Computed values

When monoclinic Cu$_2$Al$_2$Te$_3$Se in C2 (600 K) is calculated with r2SCAN+rVV10, the ω at 50% κ$_{ph}$ accumulation is 33 cm-1 and the ω at 90% κ$_{ph}$ accumulation is 74 cm-1.